Computed values

Cs2Pd3PtSe6 (space group R-3m) / r2SCAN+rVV10 / calculated VBM–CBM gap 1.44 eV
WTeO6 (space group R-3) / r2SCAN / calculated VBM–CBM gap 2.42 eV
Ra3Sc2O5F2 (space group I4/mmm) / HSE06 / calculated VBM–CBM gap 4.84 eV
ZrCo2Sb2 (space group P-3m1), at 6 GPa / PBEsol+DMFT / calculated VBM–CBM gap 0.00 eV